Tl3GeTe3 (R-3, No. 148), temperature: 600, bands: hse06, carriers: holes, doping: 19 by AMSET without the carriers' screening of phonons (r2SCAN's bands fitted to HSE06's, with spin-orbit coupling) => ratio of POP to total scattering rate for holes in the pristine crystal at T = 600 K 82 %, polar optical phonon scattering rate of holes in the pure crystal at 600 K 269.2 per ps, hole conductivity σp from AMSET (10¹⁹ holes/cm³, 600 K) 6 S/cm, thermoelectric power from AMSET for 10¹⁹ holes/cm³ at 600 K 493 uV/K
Cu2SiS3 (Cmc2_1, No. 36) by AMSET without the carriers' screening of phonons (r2SCAN's bands fitted to HSE06's, with spin-orbit coupling) => ratio of POP to total scattering rate for holes in the pristine crystal at T = 600 K 95 %, p-type power factor anisotropy at 600 K (AMSET, best-axis peak over worst-axis value at the same doping) 4.0, p-type PF_max (AMSET, best axis, 600 K) 26.0 μW/(cm K²), hole conductivity σp from AMSET (10¹⁹ holes/cm³, 600 K) 32 S/cm, hole mobility at p = 10¹⁹ cm⁻³ and 600 K (AMSET) 20 cm²/Vs